Within r²SCAN+rVV10, CuNbO3F (P-1) is found to have a unit-cell volume of 146.8 Å³ and a number of formula units Z of 2. TaMo$_{2}$C (P6$_{3}$/mmc, hexagonal) was studied in PET-OMat-S (machine-learned potential), where its cell volume (8 atoms) equals 113.6 Å³.